DFT results

crystal; symmetry; method; result
Al6 As1 B1 P6; R3m; PET-MAD-S 1.6 (machine-learned potential); unit cell volume (hexagonal axes, Z = 3) 823.9 Å³
Br9 Rb7; P2/m; r2SCAN+rVV10; "cell volume V 566.7 Å³; number of formula units Z 1; volume per atom 35.42 Å³"
In1 Pt1 Sn1; F-43m; PET-MAD-S 1.6 (machine-learned potential); "cell volume V 264.7 Å³; number of formula units Z 4"
TiRh5; Cmmm; DFT-r2SCAN; "volume of the conventional unit cell 166.8 Å³; number of formula units Z 2; volume per atom 13.90 Å³"
C4H5NO3; P212121; SevenNet-0+D3(BJ) (machine-learned potential); "volume of the conventional unit cell 472.0 Å³; number of formula units Z 4; volume per atom 9.077 Å³"
Cd1 Hg2 Mg1 Se4; Pmm2; DFT-HSE06; "cell volume V 228.5 Å³; number of formula units Z 1"
S4 Th1 Zr2; P2/m; DFT-r2SCAN; "unit cell volume 154.6 Å³; number of atoms in the cell 7"
ScNi5; P6/mmm; SevenNet-l3i5 (machine-learned potential); "conventional cell volume 76.86 Å³; number of atoms in the cell 6"
F1 O2 Rb1 Se1; P2_1/m; DFT-PBEsol; "cell volume (Z = 2) 199.8 Å³; volume per atom 19.98 Å³"
sodium trivanadate; P2_1/m; DFT-HSE06; conventional cell volume (24 atoms) 303.4 Å³
dititanium carbide; P-3m1; DFT-PBEsol; "cell volume 38.84 Å³; number of atoms in the cell 3"
RbH2PO4; I-42d; RPBE; volume of the conventional unit cell (Z = 4) 472.0 Å³
Ba1 Sc2 Si2; P4mm; PET-OMAD-S+D3(BJ) (machine-learned potential); unit cell volume (5 atoms) 156.6 Å³
Cu3 Ti4; P6/mmm; PET-OMAD-S (machine-learned potential); unit cell volume (7 atoms) 98.11 Å³
NaLaBe4N4; I422; DFT-HSE06; conventional cell volume (20 atoms) 219.4 Å³
Ge1 O8 Si1 Ti2; I-4m2; DFT-PBEsol; "volume of the unit cell 241.9 Å³; number of formula units Z 2"